| Crystal | Symmetry | System | Method | Remark | Electronic specific heat coefficient [mJ/(mol K²)] |
|---|---|---|---|---|---|
| ZrRhGa | Amm2 | - | PBEsol+DMFT | - | 5.190 |
| NbSi₃C₄ | R3m, no. 160 | - | PBEsol+DMFT | - | 9.176 |
| Nb₄W₂CoNi | R-3m, no. 166 | -1% biaxial strain in the (0001) plane | PBEsol+DMFT | doubtful: differences from other cells or methods may come from unequal k-meshes, smearings or other settings | 30.688 |
| Pd₃Co₂In₂ | C2/m, no. 12 | -3% biaxial strain in the (100) plane | PBEsol+DMFT | - | 71.40 |